pyrochlore La₂Sn₂O₇ by GW (G0W0@r2SCAN) => computed maximum bandgap in the neighbourhood of the Fermi energy 4.692 eV, computed HOMO-LUMO gap 4.692 eV [measured: band gap = 4.3 eV (pyrochlore)]
Sc2PdSi2 (C2/m) by r²SCAN => shear modulus 67.6 GPa, E 171 GPa, Poisson's coefficient ν 0.27, volumetric mass density 4.85 g cm⁻³, hydrostatic bulk modulus 122 GPa, universal anisotropic index 0.18
ThRu2 (Fd-3m) by r²SCAN => Vzz(Th) -1.57 ×10²¹ V/m², ηQ(Th) 0.00, magnitude of the Th quadrupole coupling constant 118 MHz, highest ν_NQR(Th) 35.5 MHz, Vzz(Ru) -7.22 ×10²¹ V/m², ηQ(Ru) 0.00
TiGe₂O₆ (No. 15), electrons by r2SCAN + SOC => thermopower S with 1e+18 carriers/cm³ at 600 K -782 μV/K, thermopower S with 1e+19 carriers/cm³ at 600 K -584 μV/K, thermopower S with 1e+20 carriers/cm³ at 600 K -387 μV/K, thermopower S with 1e+21 carriers/cm³ at 600 K -202 μV/K
chalcopyrite CdSiAs₂ (No. 122), arsenic vacancy, defect formation energy minimized over growth conditions by r2SCAN with HSE06 band edges => formation energy at the VBM for charge state -3 6.06 eV
In2HfF11 (Ibam) by r²SCAN => total spin mag. moment incl. SO coupling 1.00 μB per formula unit
C12H8O3 (P-1) by r2SCAN+rVV10 => B/G 2.48, speed of longitudinal sound waves 3.69 km/s, transverse speed of sound 1.89 km/s, Debye-averaged speed of sound 2.12 km/s, T_Debye 301 K, theoretical minimum κL 0.94 W/mK
Ca₂Ir₄GaGe₃ (No. 115) by r²SCAN => interband ε2 at 0.5 eV 63, interband ε2 at 0.75 eV 50, interband ε2 at 1 eV 33, interband ε2 at 1.25 eV 28, interband ε2 at 1.5 eV 23, interband ε2 at 2 eV 17
ordered Sn₀.₅Si₂.₅C (No. 25), +3.6% [010]/[100] shear strain by GGA-PBEsol => electronic density of states near the Fermi level (within about 0.2 eV) 0.282 states/eV per atom, ΔE vs. the undeformed cell 3.475 meV/atom, shear stress component 2.181 GPa
Li2CaGeO4 (I-42m), Na on Ca's site by r2SCAN with HSE06 band edges (remark: further charges may be stable) => ZPL of the conduction-band-to-defect transition (initial charge state 0) 4.95 eV, lattice reorganization energy λ (e⁻ capture, initial q = 0) 1.19 eV, average phonon energy for electron capture in charge state 0 61 meV, lower limit on the Huang–Rhys factor for electron capture by a center of charge 0 19.7, classical nonradiative multiphonon (NMP) barrier for electron capture in charge state 0 2.97 eV, emission peak energy for radiative electron capture in charge state 0 3.76 eV
Ce₆Mg₂₃Ge (No. 225) by r²SCAN => formation energy per atom -0.14 eV atom⁻¹
Tl2AsOF5 (I4mm) by r2SCAN+rVV10 => hole effective mass in the ab plane 1.0 m0, hole eff. mass (c direction) 11 m0